When N replacing Te in Nb2SiTe4 in P21/c (site 4e at 0.38 0.52 0.62) is calculated with r2SCAN+rVV10 with HSE06 band edges, the (0/−) defect level above the top of the valence band is 0.24 eV and the (0/−) defect level below the bottom of the conduction band is 0.14 eV.